## SnAl₂N (space group P6₃/mmc)
r2SCAN results
conventional cell volume: 121.2 Å³
number of formula units Z: 2
volume per atom: 15.15 Å³

## AlCo₃Mn₄ (space group Immm)
PBEsol results
conventional cell volume: 173.8 Å³
number of atoms in the cell: 16

## GaAgOSe (space group R3m)
LDA results
conventional cell volume (hexagonal axes, Z = 3): 177.2 Å³
volume per atom: 14.76 Å³

## gamma′-Co₃W
EAM (force field) results
conventional cell volume: 49.01 Å³
number of atoms in the cell: 4
volume per atom: 12.25 Å³

## Ti3Zn5 (space group I4/mmm)
r2SCAN results
conventional cell volume: 240.0 Å³
number of atoms in the cell: 16

## Sn₂TiO₄ (space group P4₂/mbc)
PBEsol results
conventional cell volume: 424.5 Å³
number of formula units Z: 4

## ThBa₂O₄ (space group Pbca)
r2SCAN results
conventional cell volume: 560.0 Å³
number of atoms in the cell: 28

## Ba4Pt2ZnCuSb4 (space group Imm2)
PET-OMat-S (machine-learned potential) results
conventional cell volume (Z = 2): 737.2 Å³

## YBaNa₃O₄ (space group Cm)
r2SCAN results
conventional cell volume (Z = 2): 291.1 Å³

## Cr₃F₇ (space group C2/m)
r2SCAN+U results
conventional cell volume (Z = 4): 542.0 Å³

## V2Mo3 (space group R-3m)
r2SCAN results
conventional cell volume (hexagonal axes): 219.3 Å³
number of formula units Z: 3

## SiTeS₄ (space group P1̄)
r2SCAN+rVV10 results
conventional cell volume: 325.2 Å³
number of formula units Z: 2